We ran r²SCAN with HSE06 band edges on Sb replacing Ge (SbGe) in TiGeO4 (space group Cmmm, orthorhombic) (remark: further charges may be stable) and found that its trap level E_t − E_v (+/0) is 2.78 eV.

We ran DD-RSH-CAM on interstitial H in YIrF6 (space group R-3) and found that its trap level E_t − E_v (+/-) is 4.20 eV and its trap depth E_c − E_t (+/-) is 4.11 eV.

When an Al vacancy (VAl) in Al2Ge2O7 (space group C2/c, monoclinic) is calculated with r²SCAN with HSE06 band edges (remark: further charges may be stable), the trap level E_t − E_v (2+/+) is 1.21 eV, the trap depth E_c − E_t (2+/+) is 4.42 eV, the trap level E_t − E_v (+/-) is 1.99 eV, the trap depth E_c − E_t (+/-) is 3.63 eV, the trap level E_t − E_v (-/2-) is 2.27 eV and the trap depth E_c − E_t (-/2-) is 3.36 eV.

When N replacing Te (NTe) in Ag2SnTe2S (space group Cmc21, orthorhombic) is calculated with DD-RSH-CAM, the trap level E_t − E_v (0/-) is 0.19 eV and the trap depth E_c − E_t (0/-) is 0.51 eV.

We ran hybrid DFT (HSE06) on the W-vacancy pair (WHf–VHf) in ordered Hf0.5Zr0.5O2 (space group Pc, monoclinic) (compositionally ordered alloy) (remark: W_Hf–v_Hf(-4) may not be converged; W_Hf–v_Hf(-5) may not be converged; W_Hf–v_Hf can rearrange into a lower defect; a level of W_Hf–v_Hf may be missing) and found that its trap level E_t − E_v (4-/5-) is 5.12 eV and its trap depth E_c − E_t (4-/5-) is 0.46 eV.

When Si replacing Al (SiAl) in Sr6YAl(BO3)6 (space group R-3, rhombohedral) is calculated with hybrid DFT (HSE06), the trap level E_t − E_v (+/-) is 5.33 eV and the trap depth E_c − E_t (+/-) is 1.49 eV.

When an O vacancy (VO) in TiSnO4 (space group Cm, monoclinic) (Wyckoff site 2a, x = 0.12, y = 0, z = 0.78) is calculated with hybrid DFT (HSE06) (remark: further charges may be stable), the trap level E_t − E_v (2+/+) is 3.21 eV and the trap depth E_c − E_t (2+/+) is 0.46 eV.

We ran DFT (r2SCAN) on the As-N pair (AsSi–NO) in alpha-quartz silica and found that its trap level E_t − E_v (+/0) is 0.79 eV.

When Li replacing Cd (LiCd) in CdAl4Sb4S (space group R3m, rhombohedral) is calculated with hybrid DFT (HSE06), the trap level E_t − E_v (0/-) is 0.05 eV and the trap depth E_c − E_t (0/-) is 1.29 eV.

We ran DD-RSH-CAM on a P vacancy (VP) in CdInPS (space group R3m, rhombohedral) (remark: further charges may be stable) and found that its trap level E_t − E_v (3+/+) is 0.49 eV, its trap depth E_c − E_t (3+/+) is 1.29 eV, its trap level E_t − E_v (+/0) is 1.34 eV, its trap depth E_c − E_t (+/0) is 0.45 eV, its trap level E_t − E_v (0/-) is 1.51 eV and its trap depth E_c − E_t (0/-) is 0.27 eV.

We ran r²SCAN with HSE06 band edges on Co replacing Mg (CoMg) in Mg2GaPN4 (space group Pmn21, orthorhombic) and found that its trap level E_t − E_v (+/0) is 1.20 eV, its trap depth E_c − E_t (+/0) is 2.85 eV, its trap level E_t − E_v (0/-) is 3.54 eV and its trap depth E_c − E_t (0/-) is 0.51 eV.

We ran DFT (r2SCAN) on Ca on Zn's site in amorphous InGaZnO4 (mean over sites) (remark: the same calculation in HSE06 failed its lab check; a learned potential made the glass) and found that its trap level E_t − E_v (+/0) is -0.04 eV.

When interstitial Er (Er_i) in ErCuS2 (space group Pnma, orthorhombic) is calculated with hybrid DFT (HSE06) (remark: 4f levels left out), the trap level E_t − E_v (3+/2+) is 1.65 eV, the trap depth E_c − E_t (3+/2+) is 1.00 eV, the trap level E_t − E_v (2+/+) is 2.04 eV and the trap depth E_c − E_t (2+/+) is 0.62 eV.

When O vacancy in La2(SeO3)3 (space group Pnma) (site 8d at 0.07 0.04 0.85) is calculated with DD-RSH-CAM (remark: further charges may be stable), the trap level E_t − E_v (2+/+) is 2.46 eV, the trap depth E_c − E_t (2+/+) is 4.11 eV, the trap level E_t − E_v (+/0) is 3.24 eV and the trap depth E_c − E_t (+/0) is 3.32 eV.

When the Si-Si pair (SiZr–SiZr) in m-zirconium dioxide is calculated with hybrid DFT (HSE06) (remark: some electrons of Si_Zr–Si_Zr(-2) may be the host's own; a level of Si_Zr–Si_Zr may be missing), the trap level E_t − E_v (0/2-) is 4.65 eV and the trap depth E_c − E_t (0/2-) is 0.56 eV.

When Cl replacing C (ClC) in beta-silicon carbide is calculated with DFT (r2SCAN), the trap level E_t − E_v (3+/2+) is 0.96 eV and the trap level E_t − E_v (2+/+) is 1.29 eV.

We ran DD-RSH-CAM on a Te vacancy (VTe) in beryllium telluride (space group F-43m, cubic) (remark: further charges may be stable) and found that its trap level E_t − E_v (2+/+) is 1.39 eV, its trap depth E_c − E_t (2+/+) is 1.55 eV, its trap level E_t − E_v (+/0) is 1.63 eV, its trap depth E_c − E_t (+/0) is 1.31 eV, its trap level E_t − E_v (0/2-) is 2.33 eV and its trap depth E_c − E_t (0/2-) is 0.61 eV.

We ran r²SCAN with HSE06 band edges on interstitial H in Cd2OSe (space group I-42d) and found that its trap level E_t − E_v (+/0) is 0.83 eV and its trap depth E_c − E_t (+/0) is 0.01 eV.

When a Si vacancy (VSi) in chalcopyrite zinc silicon phosphide (space group I-42d, tetragonal) is calculated with r²SCAN with HSE06 band edges (remark: further charges may be stable), the trap level E_t − E_v (2+/+) is 0.46 eV, the trap depth E_c − E_t (2+/+) is 1.52 eV, the trap level E_t − E_v (+/0) is 0.84 eV, the trap depth E_c − E_t (+/0) is 1.14 eV, the trap level E_t − E_v (0/3-) is 1.76 eV and the trap depth E_c − E_t (0/3-) is 0.23 eV.

When a Cs vacancy (VCs) in CsNa8B21O36 (space group I-4, tetragonal) is calculated with DD-RSH-CAM (remark: further charges may be stable), the trap level E_t − E_v (0/-) is 3.35 eV and the trap depth E_c − E_t (0/-) is 6.30 eV.

When Li on Mg's site in Mg3Te2Se (space group Cc) (site 4a at 0 0.07 0) is calculated with DD-RSH-CAM (remark: further charges may be stable), the trap level E_t − E_v (0/-) is 0.86 eV and the trap depth E_c − E_t (0/-) is 3.06 eV.

We ran r²SCAN with HSE06 band edges on a S antisite on the Cd site (SCd) in ordered Mg0.8Cd0.2S (space group I-4m2, tetragonal) and found that its trap level E_t − E_v (2+/+) is 0.35 eV, its trap depth E_c − E_t (2+/+) is 3.38 eV, its trap level E_t − E_v (+/0) is 1.09 eV, its trap depth E_c − E_t (+/0) is 2.65 eV, its trap level E_t − E_v (0/-) is 2.27 eV and its trap depth E_c − E_t (0/-) is 1.46 eV.

When Al replacing Si (AlSi) in α-strontium metasilicate (space group C2/c, monoclinic) (frac. coords [0.12, 0.46, 0.25], Wyckoff symbol 8f) is calculated with hybrid DFT (HSE06) (remark: further charges may be stable), the trap level E_t − E_v (0/-) is 1.24 eV and the trap depth E_c − E_t (0/-) is 5.18 eV.

We ran hybrid DFT (HSE06) on Mn replacing Si (MnSi) in α-silicon nitride (space group P31c, trigonal) (Wyckoff site 6c, atomic coordinates 0.08, 0.51, 0) (remark: further charges may be stable) and found that its trap level E_t − E_v (+/0) is 0.82 eV, its trap depth E_c − E_t (+/0) is 5.32 eV, its trap level E_t − E_v (0/-) is 1.84 eV, its trap depth E_c − E_t (0/-) is 4.29 eV, its trap level E_t − E_v (-/2-) is 3.29 eV and its trap depth E_c − E_t (-/2-) is 2.85 eV.